1. Ti5Ru4Zn in P4/mmm: r²SCAN field gradient Vzz (Zn) 1.89 ×10²¹ V/m², field gradient's asymmetry (Zn) 0.00, quadrupole coupling size (Zn) 5.58 MHz, highest NQR line (Zn) 1.67 MHz
2. orthorhombic Pd₈In₂As in Immm: r²SCAN field gradient Vzz (In) -5.19 ×10²¹ V/m², field gradient's asymmetry (In) 0.15, quadrupole coupling size (In) 97.0 MHz, highest NQR line (In) 16.1 MHz, field gradient Vzz (As) 11.6 ×10²¹ V/m², field gradient's asymmetry (As) 0.52
3. tetragonal RhPdGa₂ in P4/mmm: r²SCAN field gradient Vzz (Rh) 3.10 ×10²¹ V/m², field gradient's asymmetry (Rh) 0.00, field gradient Vzz (Pd) 3.34 ×10²¹ V/m², field gradient's asymmetry (Pd) 0.00, quadrupole coupling size (Pd) 53.2 MHz, highest NQR line (Pd) 16.0 MHz
4. Hf2MnZn in P4/mmm: r²SCAN field gradient Vzz (Hf) 4.12 ×10²¹ V/m², field gradient's asymmetry (Hf) 0.00, quadrupole coupling size (Hf) 336 MHz, highest NQR line (Hf) 72.0 MHz, field gradient Vzz (Mn) 2.37 ×10²¹ V/m², field gradient's asymmetry (Mn) 0.00
5. monoclinic LaMgCu in C2/m: r²SCAN field gradient Vzz (La) 3.98 ×10²¹ V/m², field gradient's asymmetry (La) 0.69, quadrupole coupling size (La) 19.8 MHz, highest NQR line (La) 4.03 MHz, field gradient Vzz (Mg) 0.71 ×10²¹ V/m², field gradient's asymmetry (Mg) 0.79
6. triclinic CsPdHCl₆ in P-1: r2SCAN+rVV10 field gradient Vzz (Cs) 5.31 ×10²¹ V/m², field gradient's asymmetry (Cs) 0.51, quadrupole coupling size (Cs) 0.440 MHz, highest NQR line (Cs) 0.092 MHz, field gradient Vzz (H) 0.53 ×10²¹ V/m², field gradient's asymmetry (H) 0.34
7. orthorhombic WPd₃ in Pmmn: r²SCAN field gradient Vzz (W) 5.82 ×10²¹ V/m², field gradient's asymmetry (W) 0.67
8. CsGaS₂-mC16: r2SCAN+rVV10 field gradient Vzz (Cs) 6.64 ×10²¹ V/m², field gradient's asymmetry (Cs) 0.28, quadrupole coupling size (Cs) 0.551 MHz, highest NQR line (Cs) 0.117 MHz, field gradient Vzz (Ga) -1.53 ×10²¹ V/m², field gradient's asymmetry (Ga) 0.14